First-principles data

Calculations on chalcopyrite copper aluminum sulfide with DFT (PBEsol) yield an electron band mass of 0.20 mₑ. When it is measured, the electron mass is 0.12 m_e (single crystal, exciton reflectivity analysis).